Calculated properties

| formula | symmetry | system | functional | remark | result |
|---|---|---|---|---|---|
| Fe5B2Si | I4/mcm | +2.4% [100] uniaxial strain, lateral dimensions fixed | PBEsol+DMFT | - | electronic specific heat coefficient 107.92 mJ/(mol K²) |
| ordered YRh2Al0.5Ga1.5 | Amm2 | - | PBEsol+DMFT | - | electronic specific heat coefficient 6.270 mJ/(mol K²) |
| WSi | P4/nmm | - | r²SCAN | - | min. optical phonon freq. at Γ (imag. as negative) 172.8 1/cm; average linear thermal expansion coefficient at 300 K 5.684 ppm/K; linear thermal expansion coefficient perpendicular to the c axis at 300 K 5.705 ppm/K; linear thermal expansion coefficient parallel to the c axis at 300 K 5.644 ppm/K; Grüneisen coefficient at a temperature of 300 K 1.664; heat capacity at 300 K under constant pressure 44.52 J/(mol K) |
| a-GaGeTeSe (atomic ratio Ga:Ge:Te:Se = 18:35:26:21) | - | - | r²SCAN+rVV10 | a learned potential made the glass | vibrational contribution to the entropy at 300 K 4.94 k_B per atom; E_ZPE 25.1 meV per atom |
| Co5NiAl2 | Amm2 | - | PBEsol+DMFT | - | electronic specific heat coefficient 61.304 mJ/(mol K²) |
| La3Au9Ga2 | Immm | - | r²SCAN | - | hull distance 74 meV per atom; cohesive energy 4.11 eV atom⁻¹; density of states at the Fermi level 0.53 per eV per atom; unenhanced Sommerfeld coefficient γ 17.5 mJ/(mol K²); mass per unit volume 12.8 g/cm^3; formation energy per atom including spin-orbit coupling -0.679 eV atom⁻¹ |
| CuSn with 2/10 of the Cu sublattice occupied by Ni | - | - | r²SCAN | - | reaction volume change ΔV/V_0 (elements → compound) -6.29 %; Δ_fH -0.1026 eV/atom; decomposition energy (compound minus competing phases) -0.0065 eV/atom |
| Ti2Rh3Pt3 | Pmmm | - | r²SCAN | - | hull distance 0.0 meV per atom; cohesive energy 6.20 eV atom⁻¹; density of states at the Fermi level 0.58 per eV per atom; unenhanced Sommerfeld coefficient γ 10.96 mJ/(mol K²); mass per unit volume 14.24 g/cm^3; formation energy per atom including spin-orbit coupling -0.856 eV atom⁻¹ |
| A15 Ti3Au | - | - | r²SCAN | - | hull distance 0.0 meV per atom; cohesive energy 4.76 eV atom⁻¹; density of states at the Fermi level 0.85 per eV per atom; unenhanced Sommerfeld coefficient γ 7.96 mJ/(mol K²); mass per unit volume 8.61 g/cm^3; formation energy per atom including spin-orbit coupling -0.424 eV atom⁻¹ |
| TaW2B | I41/amd | - | r²SCAN, harmonic, at constant volume | - | isochoric heat capacity at 298 K from r2SCAN harmonic lattice dynamics 84.0 J/(mol K) |
| Nb2AlSiGe | Imm2 | - | PBEsol+DMFT | - | electronic specific heat coefficient 5.915 mJ/(mol K²) |
| Pd2In2O7 | Fd-3m | - | r²SCAN | - | vibrational entropy S_vib at T = 50 K 10 J/(mol K); vibrational entropy S_vib at T = 100 K 44 J/(mol K); vibrational entropy S_vib at T = 200 K 122 J/(mol K); vibrational entropy S_vib at T = 298 K 195 J/(mol K); vibrational entropy S_vib at T = 600 K 355 J/(mol K); vibrational entropy S_vib at T = 1000 K 488 J/(mol K) |
| TiAg2Al | P4/mmm | same cell size and shape as TiCu2Al | PBEsol+DMFT | - | electronic specific heat coefficient 9.896 mJ/(mol K²) |
| NbW | Cmme | - | PET-OMAD-S (machine-learned potential) | - | min. optical phonon freq. at Γ (imag. as negative) 91.04 1/cm; average linear thermal expansion coefficient at 300 K 5.736 ppm/K; Grüneisen coefficient at a temperature of 300 K 1.518; heat capacity at 300 K under constant pressure 47.84 J/(mol K); absolute entropy at 298.15 K 67.22 J/(mol K) |
| Cu3Au-type HfIr3 | - | - | r²SCAN | - | hull distance 0.0 meV per atom; cohesive energy 7.78 eV atom⁻¹; density of states at the Fermi level 0.66 per eV per atom; unenhanced Sommerfeld coefficient γ 6.20 mJ/(mol K²); mass per unit volume 20.47 g/cm^3; formation energy per atom including spin-orbit coupling -0.845 eV atom⁻¹ |
| Dy4Ni10Ga21 | C2/m | - | r²SCAN | - | hull distance 9 meV per atom; density of states at the Fermi level 0.28 per eV per atom; unenhanced Sommerfeld coefficient γ 23.5 mJ/(mol K²); mass per unit volume 8.52 g/cm^3 |